Calculated properties

Sn substituting for Ge or Si at the SiO2/Si0.5Ge0.5(001) interface, at a coverage of 1.62 × 10¹⁴ atoms cm⁻² | DFT (r2SCAN) (remark: an idealized interface; this method failed its lab check) | impurity segregation energy (interface minus bulk Si0.5Ge0.5) -0.13 eV | dopant-induced potential step at the SiO2/Si0.5Ge0.5 interface (positive when SiO2 bands rise relative to Si0.5Ge0.5) -0.01 eV
B_Si at the CaF2/Si(111) heterointerface, at a coverage of 1.95 × 10¹⁴ atoms cm⁻² | hybrid DFT (HSE06) (remark: an idealized interface; this method failed its lab check) | energy change on moving the impurity from bulk silicon to the interface 0.02 eV
sulfur impurity on the Si site at the C49 TiSi2(010)/Si(001) interface, at a coverage of 0.84 × 10¹⁴ atoms cm⁻² | DFT (r2SCAN) (remark: a nearly equal site gives another shift; the contact is strongly strained; the reference site may not be converged; an idealized interface; this method failed its lab check) | energy change on moving the impurity from bulk silicon to the interface -3.43 eV | segregation energy E_seg referenced to C49-TiSi2 bulk (negative = favors interface) -2.44 eV
interfacial H interstitial, PtSi(110) on Si(111), at a coverage of 1.3 × 10¹⁴ atoms cm⁻² | hybrid DFT (HSE06) (remark: another sort of site lies lower; a lone dopant may differ; an idealized interface; the same calculation in r2SCAN failed its lab check) | energy change on moving the impurity from bulk silicon to the interface -1.45 eV | impurity segregation energy (interface minus bulk PtSi) -1.22 eV | transfer energy from bulk Si to bulk PtSi -0.23 eV | dopant-induced shift of the electron Schottky barrier 0.14 eV
Te_N at the Al0.25Ga0.75N/GaN(0001) interface, at a coverage of 2.85 × 10¹⁴ atoms cm⁻² | hybrid DFT (HSE06) | impurity segregation energy (interface minus bulk GaN) -0.02 eV | impurity segregation energy (interface minus bulk Al0.25Ga0.75N) -0.23 eV | site-energy difference ΔE (Al0.25Ga0.75N interior − GaN interior) 0.21 eV | band offset shift (Al0.25Ga0.75N − GaN) 0.11 eV
La substituting for Ni at the NiSi(001)/Si(001) interface, at a coverage of 0.56 × 10¹⁴ atoms cm⁻² | DFT (r2SCAN) (remark: another sort of site lies lower; the contact is strongly strained; an idealized interface; this method failed its lab check) | impurity segregation energy (interface minus bulk NiSi) -4.08 eV
Ga in place of Si at the interface of Er3Si5(0001) on Si(111), 1.3×10¹⁴ per cm² | hybrid DFT (HSE06) (remark: a nearly equal site gives another shift; the reference site may not be converged; an idealized interface; the same calculation in r2SCAN failed its lab check) | energy change on moving the impurity from bulk silicon to the interface -1.02 eV | impurity segregation energy (interface minus bulk Er3Si5) 0.11 eV | transfer energy from bulk Si to bulk Er3Si5 -1.12 eV
Ti-for-Ni substitution at the NiSi/Si interface, NiSi(100) ∥ Si(111), at a coverage of 1.3 × 10¹⁴ atoms cm⁻² | DFT (r2SCAN) (remark: another sort of site lies lower; the contact is strongly strained; an idealized interface; this method failed its lab check) | impurity segregation energy (interface minus bulk NiSi) -0.61 eV
Zr in place of Ni at the interface of NiSi0.5Ge0.5(010) on Si0.5Ge0.5(001), 1.62×10¹⁴ per cm² | DFT (r2SCAN) (remark: another sort of site lies lower; a lone dopant may differ; an idealized interface; this method failed its lab check) | impurity segregation energy (interface minus bulk NiSi0.5Ge0.5) -1.39 eV | dopant-induced shift of the electron Schottky barrier -0.15 eV
Si substituting for Al or Ga at the AlN/GaN(0001) interface, at a coverage of 2.85 × 10¹⁴ atoms cm⁻² | DFT (r2SCAN) | impurity segregation energy (interface minus bulk GaN) 0.24 eV | impurity segregation energy (interface minus bulk AlN) -0.51 eV | site-energy difference ΔE (AlN interior − GaN interior) 0.75 eV
NiGe(101)/Ge(111) contact with C dopant atoms on interfacial Ge sites, at a coverage of 1.79 × 10¹⁴ atoms cm⁻² | hybrid DFT (HSE06) (remark: another sort of site lies lower; a lone dopant may differ; an idealized interface; the same calculation in r2SCAN failed its lab check) | energy change on moving the impurity from bulk germanium to the interface -0.42 eV | impurity segregation energy (interface minus bulk NiGe) -1.10 eV | transfer energy from bulk Ge to bulk NiGe 0.68 eV
C49-TiSi2(021)/Si(110) interface with Sc substituted for Ti, at a coverage of 0.6 × 10¹⁴ atoms cm⁻² | DFT (r2SCAN) (remark: the contact is strongly strained; an idealized interface; this method failed its lab check) | segregation energy E_seg referenced to C49-TiSi2 bulk (negative = favors interface) -0.82 eV
interfacial O interstitial, NiSi(101) on Si(111), at a coverage of 1.95 × 10¹⁴ atoms cm⁻² | DFT (r2SCAN) (remark: another sort of site lies lower; an idealized interface; this method failed its lab check) | energy change on moving the impurity from bulk silicon to the interface -0.60 eV | impurity segregation energy (interface minus bulk NiSi) -3.19 eV | transfer energy from bulk Si to bulk NiSi 2.59 eV | dopant-induced shift of the electron Schottky barrier -0.01 eV
Co in place of Ni at the interface of NiSi2(111) on Si(111), type B, 1.95×10¹⁴ per cm² | DFT (r2SCAN) (remark: an idealized interface; this method failed its lab check) | impurity segregation energy (interface minus bulk NiSi2) 0.77 eV
substitutional Al on Ge or Si sites at the Ge/Si(001) interface, at a coverage of 1.69 × 10¹⁴ atoms cm⁻² | DFT (r2SCAN) | energy change on moving the impurity from bulk silicon to the interface -0.65 eV | energy change on moving the impurity from bulk germanium to the interface 0.10 eV | solute energy difference (germanium interior minus silicon interior) -0.75 eV
Cu interstitial at the C54-TiSi2(111)/Si(001) interface, at a coverage of 0.56 × 10¹⁴ atoms cm⁻² | DFT (r2SCAN) (remark: another sort of site lies lower; an idealized interface; this method failed its lab check) | energy change on moving the impurity from bulk silicon to the interface -1.65 eV | dopant energy at the interface minus that in bulk C54-TiSi2 -1.65 eV | dopant-induced shift of the electron Schottky barrier 0.05 eV